Computed values

La2ScInN (space group P4/mmm) by r2SCAN+SOC (remark: doubtful: the cell and its end members may not have kept one structure) → mixing enthalpy with respect to Pm-3m Sc3InN and Pm-3m La3InN 95.95 meV atom⁻¹